Within r²SCAN, orthorhombic Mg₂PbSn₂Se₂Te₃ (Immm, no. 71) (remark: doubtful: the cell and its end members may not have kept one structure) is found to have a mixing energy relative to Pb₃Mg₂Se₂Te₃ and Sn₃Mg₂Se₂Te₃ in the Immm structure of 1.868 meV per atom.